First-principles data

According to r²SCAN+rVV10, tetragonal BeSO4·4H2O [I-4c2] has a unit cell volume of 669.6 Å³ and a number of formula units Z of 4.
According to r²SCAN, rhombohedral InGa5AlSb7 [R3m] has a volume of the unit cell (hexagonal axes) of 1252 Å³ and a number of formula units Z of 3.